When MnCoRhSn [Pmmm] is calculated with DFT (PBEsol), the unit-cell volume is 56.30 Å³ and the number of atoms in the cell is 4.

When Pa3SnB [Pm-3m] is calculated with r²SCAN+rVV10, the cell volume V is 114.6 Å³, the number of formula units Z is 1 and the volume per atom is 22.92 Å³.

When ordered Sn0.3Si0.7 [I-4m2] is calculated with GFN1-xTB (tight binding), the volume of the unit cell (20 atoms) is 499.0 Å³.

We ran DFT (PBEsol) on Fe [Fm-3m] and found that its cell volume V (4 atoms) is 39.60 Å³ and its volume per atom is 9.899 Å³.

We ran AM05 on La2OCl [R-3m] and found that its unit cell volume (hexagonal axes, 12 atoms) is 241.1 Å³.

We ran DFT (PBEsol) on WRh2 [Fmmm] (remark: doubtful: it relaxed to a cell whose proportions differ from the given one's by over 8%) and found that its unit cell volume (12 atoms) is 170.7 Å³ and its volume per atom is 14.22 Å³.

We ran PET-OMat-S (machine-learned potential) on La2VAlO6 [P4/mmm] and found that its volume of the unit cell (Z = 1) is 117.6 Å³.

We ran DFT (r2SCAN) on ZrWN2 [P-6] and found that its cell volume is 141.2 Å³ and its number of atoms in the cell is 12.

When TiSn2Se6 [C2/m] is calculated with r²SCAN+rVV10, the cell volume V is 454.6 Å³, the number of formula units Z is 2 and the volume per atom is 25.26 Å³.

When C2N2O [Cmce] is calculated with rVV10 (remark: doubtful: two programs disagree under rVV10), the unit cell volume is 658.2 Å³ and the number of atoms in the cell is 40.

We ran r²SCAN+rVV10 on K3Er3ZrS8 [R-3m] and found that its unit cell volume (hexagonal axes, 45 atoms) is 1167 Å³.

When C8H6N2O2Te4 [P-1] is calculated with r²SCAN+D3(BJ), the unit cell volume is 319.4 Å³ and the number of atoms in the cell is 22.